First-principles data

Q: What does PBEsol give for PdAuCuSn2 [P3m1]?
A: The bulk modulus K is 113 GPa.

Task: estimate the r2SCAN result for Tb2AuAl6Si4 [R-3m].
Answer: bulk modulus K 91 GPa

Task: estimate the r2SCAN result for MnIr5 [Cmmm].
Answer: bulk modulus K 307 GPa

Task: estimate the r²SCAN+rVV10 result for Cs2Ba2Te3 [I213].
Answer: bulk modulus K 24 GPa

Task: estimate the PET-OMAD-S (machine-learned potential) result for AsNO [I212121].
Answer: bulk modulus K 39 GPa

Task: estimate the r2SCAN result for CsScO2 [Pna21].
Answer: bulk modulus K 46 GPa

Q: What does r2SCAN give for FeNiGa2 [P4/mmm]?
A: The bulk modulus K is 150 GPa.

Q: What does r2SCAN give for La6PtSn2 [P-62m]?
A: The bulk modulus K is 49 GPa.

Q: What does r2SCAN give for Ca5P4 [Cmce]?
A: The bulk modulus K is 55 GPa.

Q: What does LDA give for Sc3NiAl4 [Im-3m]?
A: The bulk modulus K is 96 GPa.

Q: What does r2SCAN give for Fe3Ga [Pm-3n]?
A: The bulk modulus K is 144 GPa.

Task: estimate the r2SCAN result for Ta6MoFe [Pm-3].
Answer: bulk modulus K 204 GPa

Task: estimate the r2SCAN result for VFeSi [Pnma].
Answer: bulk modulus K 172 GPa

Q: What does r2SCAN give for Sr2PtGe2 [C2/m]?
A: The bulk modulus K is 56 GPa.

Task: estimate the r2SCAN result for Th(HSO4)2(SO4) [P-1].
Answer: bulk modulus K 45 GPa

Q: What does PET-OMAD-S (machine-learned potential) give for V4TiC4 [I4/m]?
A: The bulk modulus K is 241 GPa.